Computed values

Q: What does r²SCAN+rVV10 give for Y3P in Pnma?
A: The mean atomic volume is 26.4 Å^3/atom.

Q: What does r2SCAN meta-GGA give for La3ZnGa3Ge2 in P-62m?
A: The partial DOS of La 5d states at EF per eV and La atom is 0.44, the partial DOS of La 4f states at EF per eV and La atom is 0.042, the partial DOS of Zn 3d states at EF per eV and Zn atom is 0.015, the partial DOS of Ga 4s states at EF per eV and Ga atom is 0.024, the partial DOS of Ga 4p states at EF per eV and Ga atom is 0.16 and the partial DOS of Ge 4s states at EF per eV and Ge atom is 0.004.

Task: estimate the r2SCAN meta-GGA result for NiFeO(PO4) in Pnma.
Answer: bulk modulus B 152 GPa

Q: What does MACE-MPA-0 (machine-learned potential) give for Na2CsNbO4 in I-42m (remark: without LO-TO splitting)?
A: The top zone-centre optical mode is 746 cm^-1.

Q: What does HSE06 hybrid DFT give for Tl2BaPuCl8 in P2/m?
A: The theoretical smallest valence-to-conduction band separation at the same k-point is 1.07 eV.

Task: estimate the r²SCAN+U result for BiCoRuO6 in P312.
Answer: rms vibrational amplitude of bismuth in the c direction at 298 K 0.072 angstrom, 298 K rms displacement ⟨u_⊥c²⟩^(1/2) of bismuth atoms 0.074 angstrom, rms vibrational amplitude of cobalt in the c direction at 298 K 0.068 angstrom, 298 K rms displacement ⟨u_⊥c²⟩^(1/2) of cobalt atoms 0.055 angstrom, rms vibrational amplitude of ruthenium in the c direction at 298 K 0.066 angstrom and 298 K rms displacement ⟨u_⊥c²⟩^(1/2) of ruthenium atoms 0.054 angstrom

Task: estimate the r2SCAN meta-GGA result for Ta3Ir4Ga in Pmmm.
Answer: average QTAIM charge of Ta 1.39 e, average QTAIM charge of Ir -1.19 e and average QTAIM charge of Ga 0.58 e

Q: What does r²SCAN with spin–orbit coupling give for negative charge carriers (e⁻) in SrSc2S4 in Pnma?
A: The maximum S²σ/τ at 300 K is 4.3 ×10¹⁰ W/(m K² s), the maximum S²σ/τ at 600 K is 12 ×10¹⁰ W/(m K² s) and the maximum S²σ/τ at 900 K is 22 ×10¹⁰ W/(m K² s).

Task: estimate the r²SCAN+rVV10 result for Mg3Sb2(10-11) [P-3m1] with a TlInSe2(100) [I4/mcm] overlayer.
Answer: interfacial work of separation 0.40 J/m2 and shortest interatomic distance across the interface 2.64 angstrom

Task: estimate the r²SCAN+rVV10 result for Pmmn CrSBr(001) on P-4m2 AlInAs2(112) [zincblende (110)].
Answer: interfacial work of separation 0.183 J/m2, shortest interatomic distance across the interface 3.72 angstrom and interface dipole barrier 0.187 eV

Q: What does HSE06, as a correction to r²SCAN give for the (0001) Sc6WO12 surface in R-3?
A: The surface ionization energy (HSE06) is 7.75 eV and the surface HSE06 electron affinity is 3.07 eV.

Task: estimate the HSE06 hybrid DFT result for CaVZnF6 in P312 (+1.2% biaxial strain in the (0001) plane).
Answer: lowest optical phonon frequency at Γ (imaginary shown as negative) 122.4 cm^-1

Q: What does BLYP give for marcasite FeTe2?
A: The spin contribution to the Fe magnetic moment is 0.00 Bohr magnetons.

Q: What does r2SCAN meta-GGA give for Ba8Sr2Ag in C2/m?
A: The d ln μ/d ln V of the magnetic moment μ is -0.19 and the bulk modulus of elasticity is 9.5 GPa.

Task: estimate the r²SCAN+rVV10 result for amorphous Zn/Al-doped In2O3 (11 cation % Zn and 10 cation % Al) (remark: a learned potential made the glass).
Answer: Cahill-Pohl lower limit to the thermal conductivity at 300 K 0.91 W/(m·K), Cahill-Pohl lower limit to the thermal conductivity at high T 1.0 W/(m·K), longitudinal speed of sound 5.00 km s⁻¹ and shear wave velocity 2.48 km s⁻¹

Q: What does DFT (PBEsol) give for Cd2SeTe in P4/nmm?
A: The mean atomic volume is 24.6 Å^3/atom.

Q: What does HSE06 hybrid DFT give for the (10-1) surface of BaC2 in C2/c (ending in C over Ba, from the bulk band edges)?
A: The surface electron affinity is 2.05 eV.

Q: What does HSE06+D3 give for C14H14N4O4 in P-1 (at 0.5 GPa)?
A: The largest H–ligand distance in the first coordination shell is 1.093 angstrom and the ΔV/V is -3.371 %.

Task: estimate the HSE06 hybrid DFT result for the (101) BaAgTeF surface in P4/nmm (top layer Ba, then AgF, from the bulk band edges).
Answer: E_vac − E_VBM 3.31 eV

Q: What does r²SCAN+U give for BaSr2CrF8 in P-1?
A: The electric field gradient Vzz at Ba is 6.90 ×10²¹ V/m², the asymmetry parameter of the electric field gradient at Ba is 0.58, the magnitude of CQ(Ba) is 39.4 MHz, the highest nuclear quadrupole resonance frequency of barium is 20.7 MHz, the electric field gradient Vzz at Sr is -3.24 ×10²¹ V/m² and the asymmetry parameter of the electric field gradient at Sr is 0.49.

Task: estimate the r2SCAN meta-GGA result for Ti7Pd in I4/mmm.
Answer: net spin moment 0.00 μB/atom

Q: What does r²SCAN+U+rVV10 give for KLiCoCl4 in P21/m?
A: The energy separation to the next valence band of the same spin is 0.10 eV.

Task: estimate the MACE-MPA-0+D3(BJ) (machine-learned potential) result for In4Se3S in R3m (-1% uniaxial strain along [11-20]).
Answer: lowest optical phonon frequency at Γ (imaginary shown as negative) 16.84 cm^-1

Task: estimate the r2SCAN meta-GGA result for LuScN2 in R-3m.
Answer: electron effective mass in the ab plane 0.21 m_e and me* along c 0.20 m_e

Task: estimate the HSE06 hybrid DFT result for KP2TeO8 in P-3.
Answer: highest Te on-site moment magnitude within atom-centered spheres 0.15 Bohr magnetons

Task: estimate the r2SCAN meta-GGA result for the (101) Ta5Ge3 surface in I4/mcm (top layer Ta, then Ge).
Answer: specific surface energy 1.91 J/m2

Task: estimate the SOGGA result for Zr4N3 in R-3m.
Answer: DOS near EF (about ±0.2 eV) 0.578 states/eV per atom

Task: estimate the r2SCAN meta-GGA result for the (100) Sc3AsTe3 surface in I4132.
Answer: E_vac − E_VBM 4.95 eV

Q: What does r2SCAN meta-GGA give for Ta4NbMo2 in Cmmm?
A: The volumetric mass density is 13.46 g/cm³, the avg. NN distance rNN is 2.691 angstrom, the length of lattice vector a is 5.148 angstrom, the lattice constant b is 8.974 angstrom, the unit-cell parameter c is 5.385 angstrom and the mean Nb–neighbor distance (4 nearest neighbors) is 2.587 angstrom.

Q: What does r2SCAN meta-GGA give for Y2SiSe in I41/amd?
A: The D(EF) is 0.13 per eV per atom.

Task: estimate the r²SCAN+rVV10 shifted to the HSE06 gap result for BS in R3m.
Answer: ordinary index no at 589 nm (E ⊥ c) 2.59 and refractive index at 589 nm for light polarized along c 2.20

Q: What does r2SCAN meta-GGA give for Ra2ScPaO6 in Fm-3m?
A: The theoretical VBM–CBM gap is 3.74 eV.